Mn3GeN [I4/mcm]; r²SCAN + SOC; magnetic anisotropy constant: 0.39 MJ/m³; magnetic anisotropy energy: 0.051 meV per magnetic atom; magnetic anisotropy field: 1.6 T; magnetic hardness parameter: 1.15; bound on the energy product: 73 kJ/m³; spin magnetisation: 0.61 T; vs observed: saturation moment per atom 0.158 μB (T4 tetragonal, approximate, extrapolated to 0 K and infinite field)
Pt2CrAl [P4/mmm]; r²SCAN + SOC; magnetic anisotropy constant: 8.91 MJ/m³; magnetic anisotropy energy: 3.3 meV per magnetic atom
Na2Mn2CrS6 [C2/m]; r²SCAN + SOC; magnetic anisotropy constant: 0.31 MJ/m³; magnetic anisotropy energy: 0.14 meV per magnetic atom; magnetic anisotropy field: 1.4 T; magnetic hardness parameter: 1.13; bound on the energy product: 60 kJ/m³; spin magnetisation: 0.55 T
V5Mo4Au [P4/mmm]; r²SCAN + SOC; magnetic anisotropy constant: -1.21 MJ/m³; magnetic anisotropy energy: -0.55 meV per magnetic atom; spin magnetisation: 0.16 T
Fe2Ir3Zn [P4/mmm]; r²SCAN + SOC; magnetic anisotropy constant: -6.98 MJ/m³; magnetic anisotropy energy: -1.8 meV per magnetic atom; spin magnetisation: 1.31 T
ZnFe2O4 [R3m]; r²SCAN + SOC; magnetic anisotropy constant: -0.28 MJ/m³; magnetic anisotropy energy: -0.065 meV per magnetic atom; spin magnetisation: 0.78 T; vs observed: ZnFe2O4 (spinel, Fd-3m): saturation magnetisation 0.319 T (film, nanostructure, sputtered, annealed 200 C in air, nanocrystalline, cation-disordered, field in plane)
LaFe2Si [R-3m]; r²SCAN + SOC; magnetic anisotropy constant: 1.66 MJ/m³; magnetic anisotropy energy: 0.39 meV per magnetic atom
FePt3 [P63/mmc]; r²SCAN + SOC; magnetic anisotropy constant: 2.29 MJ/m³; magnetic anisotropy energy: 0.84 meV per magnetic atom; magnetic anisotropy field: 5.9 T; magnetic hardness parameter: 1.74; bound on the energy product: 189 kJ/m³; spin magnetisation: 0.97 T; vs observed: FePt3 (chemically disordered, Fm-3m): magnetic anisotropy constant 0.006 MJ/m³ (film, uniaxial Ku, disordered by ion irradiation); FePt3 (disordered fcc, Fm-3m): saturation moment per atom 1 μB (disordered by cold working, low temperature)
LaCrFe11 [Imm2]; r²SCAN + SOC; magnetic anisotropy constant: 0.24 MJ/m³; magnetic anisotropy energy: 0.022 meV per magnetic atom; magnetic anisotropy field: 0.38 T; magnetic hardness parameter: 0.34; bound on the energy product: 368 kJ/m³; spin magnetisation: 1.60 T
Fe4Co [I4/m]; r²SCAN + SOC; magnetic anisotropy constant: 0.28 MJ/m³; magnetic anisotropy energy: 0.020 meV per magnetic atom; magnetic anisotropy field: 0.28 T; magnetic hardness parameter: 0.24; bound on the energy product: 501 kJ/m³; spin magnetisation: 2.52 T
ZnFeF5·2H2O [Imma]; r²SCAN + SOC; magnetic anisotropy constant: 0.0036 MJ/m³; magnetic anisotropy energy: 0.0029 meV per magnetic atom
CoPt2 [Cmcm]; r²SCAN + SOC; magnetic anisotropy constant: 5.43 MJ/m³; magnetic anisotropy energy: 1.4 meV per magnetic atom; magnetic anisotropy field: 18 T; magnetic hardness parameter: 3.37; bound on the energy product: 120 kJ/m³; spin magnetisation: 0.78 T
CrNiIr2 [Pmmm]; r²SCAN + SOC; magnetic anisotropy constant: 4.88 MJ/m³; magnetic anisotropy energy: 0.79 meV per magnetic atom; spin magnetisation: 0.19 T
Pd4Pt [R-3m]; r²SCAN + SOC; magnetic anisotropy constant: 2.54 MJ/m³; magnetic anisotropy energy: 0.24 meV per magnetic atom; magnetic hardness parameter: 6.37; bound on the energy product: 16 kJ/m³; spin magnetisation: 0.28 T
Li3Al2CrO6 [C2/m]; r²SCAN + SOC; magnetic anisotropy constant: 0.084 MJ/m³; magnetic anisotropy energy: 0.052 meV per magnetic atom
FePd2Pt8 [C2/m]; r²SCAN + SOC; magnetic anisotropy constant: 0.98 MJ/m³; magnetic anisotropy energy: 1.0 meV per magnetic atom; magnetic anisotropy field: 5.6 T; magnetic hardness parameter: 2.53; bound on the energy product: 39 kJ/m³; spin magnetisation: 0.44 T
Fe4CoGe2 [R-3m]; r²SCAN + SOC; magnetic anisotropy constant: -0.23 MJ/m³; magnetic anisotropy energy: -0.025 meV per magnetic atom; spin magnetisation: 1.52 T
Mn [Im-3m]; r²SCAN + SOC; magnetic anisotropy constant: 0.0073 MJ/m³; magnetic anisotropy energy: 0.0007 meV per magnetic atom
Rb3Fe2Cl9 [P-3m1]; r²SCAN + SOC; magnetic anisotropy constant: 0.042 MJ/m³; magnetic anisotropy energy: 0.047 meV per magnetic atom
Mn4BiSb3 [Pmm2]; r²SCAN + SOC; magnetic anisotropy constant: 1.49 MJ/m³; magnetic anisotropy energy: 0.42 meV per magnetic atom; magnetic anisotropy field: 3.8 T; magnetic hardness parameter: 1.38; bound on the energy product: 196 kJ/m³; spin magnetisation: 0.99 T
Bi2FeAlO6 [R3]; r²SCAN + SOC; magnetic anisotropy constant: 0.095 MJ/m³; magnetic anisotropy energy: 0.071 meV per magnetic atom
W2Mn3Si [P63/mmc]; r²SCAN + SOC; magnetic anisotropy constant: 6.32 MJ/m³; magnetic anisotropy energy: 1.0 meV per magnetic atom
Co2Ir3 [R-3m]; r²SCAN + SOC; magnetic anisotropy constant: 5.14 MJ/m³; magnetic anisotropy energy: 1.0 meV per magnetic atom
CaV2Ga4 [I4/mmm]; r²SCAN + SOC; magnetic anisotropy constant: -0.14 MJ/m³; magnetic anisotropy energy: -0.053 meV per magnetic atom
SrFe2AsN [Cmcm]; r²SCAN + SOC; magnetic anisotropy constant: 2.27 MJ/m³; magnetic anisotropy energy: 0.55 meV per magnetic atom
AlRuF6 [R-3]; r²SCAN + SOC; magnetic anisotropy constant: -6.79 MJ/m³; magnetic anisotropy energy: -3.9 meV per magnetic atom; spin magnetisation: 0.13 T
Ca2Fe2Si2N [C2/m]; r²SCAN + SOC; magnetic anisotropy constant: 0.53 MJ/m³
CsScCrCl6 [C2]; r²SCAN + SOC; magnetic anisotropy constant: 0.20 MJ/m³; magnetic anisotropy energy: 0.35 meV per magnetic atom; spin magnetisation: 0.17 T
CeFeI6 [P-31m]; r²SCAN + SOC; magnetic anisotropy constant: 0.86 MJ/m³; magnetic anisotropy energy: 1.7 meV per magnetic atom
CsLuMnSe3 [Cmcm]; r²SCAN + SOC; magnetic anisotropy constant: 0.14 MJ/m³; magnetic anisotropy energy: 0.15 meV per magnetic atom